r2SCAN+rVV10 gives C32H28N4NiO8 in P-1 a mean Bader atomic volume of nitrogen of 12.7 Å^3, a mean Bader atomic volume of hydrogen of 5.4 Å^3, a mean Bader atomic volume of nickel of 8.8 Å^3, a mean Bader atomic volume of carbon of 9.9 Å^3 and a mean Bader atomic volume of oxygen of 16.4 Å^3.
r2SCAN+rVV10 predicts that Ag1 Mg1 Se2 Tl1 in Cmme has an E_f of -0.68 eV per atom.
r2SCAN gives a dilute Si solute in Ti7TaN8 in Fm-3m (remark: it replaces Ta; with a chemical potential of -1.56 eV for the replaced atom) an enthalpy of dissolution of the solute from its elemental form of 0.64 eV.
r2SCAN gives Cu1 Er3 Ge1 S7 in P63 a per-axis rms displacement of Er atoms from equilibrium at 0 K of 0.036 angstrom, a per-axis rms displacement of Cu atoms from equilibrium at 0 K of 0.050 angstrom, a per-axis rms displacement of Ge atoms from equilibrium at 0 K of 0.039 angstrom and a per-axis rms displacement of S atoms from equilibrium at 0 K of 0.050 angstrom.